Simulation summary

Task: estimate the DFT (LDA) result for trigonal InGa2AsSb2 (P3m1, trigonal).
Answer: cell volume (6 atoms) 167.4 Å³ and volume per atom 27.90 Å³

Task: estimate the DFT-PBEsol result for cubic AuMn (Pm-3m, cubic) (remark: not the ground state).
Answer: unit cell volume 31.39 Å³ and number of atoms in the cell 2

Q: What does optB88-vdW give for Na2LaBiSe2S2 (P2/m)?
A: The unit cell volume is 213.5 Å³, the number of atoms in the cell is 8 and the volume per atom is 26.69 Å³.

Q: What does hybrid DFT (HSE06) give for MnAl (Pm-3m)?
A: The cell volume V is 29.83 Å³ and the number of formula units Z is 1.

Q: What does r2SCAN+rVV10 give for tetragonal NH4CoF3 (I4/mcm, tetragonal)?
A: The unit cell volume (Z = 4) is 272.2 Å³.

Task: estimate the DFT-PBEsol result for monoclinic NaTlFe2Se4 (C2, monoclinic).
Answer: unit cell volume 377.7 Å³, number of atoms in the cell 16 and volume per atom 23.61 Å³

Q: What does PET-OMat-S (machine-learned potential) give for orthorhombic KPbP (Imma, orthorhombic)?
A: The volume of the unit cell (Z = 4) is 347.0 Å³.

Task: estimate the hybrid DFT (HSE06) result for tetragonal Au3AgCu2 (P4/mmm, tetragonal).
Answer: cell volume V 94.19 Å³, number of atoms in the cell 6 and volume per atom 15.70 Å³